First-principles data

| crystal | space group | functional | total spin moment per formula unit [μB] |
|---|---|---|---|
| Pd₈AgCs₁₅I₁₆Cl₃₂ | No. 44 | HSEsol | 0.00 |